Calculated properties

With PET-OMat-S (machine-learned potential), we obtain for purple plague (AuAl2) a volume of the conventional unit cell (Z = 4) of 221.5 Å³.